{"formula": "Y3HfRu4", "sg": "R-3m", "xc": "r2SCAN", "E_hull [meV atom⁻¹]": 40, "E_coh [eV per atom]": 5.91, "density of states at the Fermi level [per eV per atom]": 0.54, "unrenormalised electronic heat capacity coefficient [mJ/(mol K²)]": 10.16, "crystallographic density Dx [g/cm³]": 9.42, "formation energy per atom including spin-orbit coupling [eV per atom]": -0.425}
{"formula": "rhombohedral InCoLa3", "sg": "No. 167", "xc": "r2SCAN", "E_hull [meV atom⁻¹]": 38, "E_coh [eV per atom]": 4.08, "density of states at the Fermi level [per eV per atom]": 0.84, "unrenormalised electronic heat capacity coefficient [mJ/(mol K²)]": 9.85, "crystallographic density Dx [g/cm³]": 6.59}
{"formula": "Zr2Fe3Co", "sg": "P63/mmc", "xc": "r2SCAN", "E_hull [meV atom⁻¹]": 17, "E_coh [eV per atom]": 5.23, "density of states at the Fermi level [per eV per atom]": 0.69, "unrenormalised electronic heat capacity coefficient [mJ/(mol K²)]": 9.72, "crystallographic density Dx [g/cm³]": 7.63}
{"formula": "orthorhombic In2RhYb", "sg": "No. 63", "xc": "r2SCAN", "E_hull [meV atom⁻¹]": 0.0, "E_coh [eV per atom]": 3.74, "density of states at the Fermi level [per eV per atom]": 0.75, "unrenormalised electronic heat capacity coefficient [mJ/(mol K²)]": 7.08, "crystallographic density Dx [g/cm³]": 9.67, "formation energy per atom including spin-orbit coupling [eV per atom]": -0.683}